Simulation summary

AgCo5S8 (F-43m); r2SCAN; Ag RMS displacement per axis at 0 K: 0.040 angstrom; Co RMS displacement per axis at 0 K: 0.039 angstrom; S RMS displacement per axis at 0 K: 0.046 angstrom
F6MgMn2 (R-3); r2SCAN+U; Mg RMS displacement per axis at 0 K: 0.054 angstrom; Mn RMS displacement per axis at 0 K: 0.048 angstrom; F RMS displacement per axis at 0 K: 0.067 angstrom